According to PBEsol, MgCdSi2S6 [R3] has a mean electronic relative permittivity of 8.180 and a long-wavelength refractive index (mean over directions) of 2.860.

According to HSE06, ordered Mg0.25Hg0.75S0.75Te0.25 [Pmn2_1] has a lowest optical phonon at the zone centre (negative if imaginary) of 23.52 cm⁻¹.

According to r2SCAN, ZnFeMn [I4mm] has a field gradient Vzz (Zn) of -4.48 ×10²¹ V/m², a field gradient's asymmetry (Zn) of 0.00, a quadrupole coupling size (Zn) of 13.2 MHz and a highest NQR line (Zn) of 3.96 MHz.

According to r2SCAN, ZrTi3B2 [P-1] (+1.5% biaxial strain in the (100) plane) has a computed band gap of 0.00 eV.

At the HSE06 level, GaCoRuTa [P4/nmm] shows a density of states within about 0.4 eV of the Fermi level of 0.213 states/eV per atom.

According to r2SCAN+rVV10, IrSr3Ba [Cmcm] has a formation energy of -0.14 eV/atom.

At the r2SCAN shifted to the HSE06 gap level, Tl3Sc3HfS8 [R-3m] shows a computed onset above band gap of 1.11 eV, an onset of direct absorption at 10 per μm of 3.09 eV, a direct absorption at 589 nm of 0.050 per μm and an efficiency of an ideal solar cell 0.5 μm thick by direct absorption of 6.2 %.

At the r2SCAN+U level, CrBiCa2O6 [P2_1/m] (at 300 K) shows a lattice thermal conductivity of 3.6 W/(m K), an isotopically pure lattice thermal conductivity of 3.6 W/(m K), a lattice thermal conductivity in 100 nm grains of 2.7 W/(m K), a lattice thermal diffusivity of 1.3 mm²/s, an isochoric heat capacity of 2.72 MJ/(m³ K) and a heat capacity weighted anharmonic linewidth percent of frequency of 3.1.

At the r2SCAN+rVV10 with HSE06 band edges level, an ilmenite-type CaSnO3(10-14)/orthorhombic BaTiO3(010) heterostructure shows a valence offset (film less substrate) of -0.717 eV and a conduction offset (film less substrate) of 0.571 eV.

At the r2SCAN level, CoTl3Na3O8 [R-3m] shows a net magnetic moment of 0.07 μB/atom.

According to r2SCAN, Cu3Au-type Pt3Ge has a volume of 15.2 Å³/atom.

According to r2SCAN, Sn2AgLi2 [I4_1/amd] has an electron phonon coupling lambda of 0.30, a three lowest branches share of lambda of 22 %, a superconducting temperature of 0.00 K, a superconducting temperature anisotropic of 0.00 K, a Sommerfeld coefficient with phonon enhancement of 3.5 mJ/(K² mol of formula units) and a states of both spins at Fermi level of 0.23 per eV per atom.

According to a thermal average over PBEsol's bands (fitted to HSE06's), zinc-blende InP [F-43m] (carriers: electrons) has an electrons' conductivity mass on HSE06's bands of 0.092 mₑ.

At the PBEsol level, Ba4SiGeO8 [Pmn21] shows a formation energy of -2.81 eV/atom.

At the LDA level, Ir3Cr [Pm-3m] shows a density of states within about 0.2 eV of the Fermi level of 0.740 states/eV per atom, a mean Fermi velocity of 5.590 10⁵ m/s, a spin polarisation near the Fermi level of 35.14 % and a largest spin moment on one atom of 1.308 μB.

According to HSE06, the point defect Va_S in TaAg3S4 [P-43m] has a transition level above valence band (0/-1) of 2.68 eV and a transition level below conduction band (0/-1) of 0.10 eV.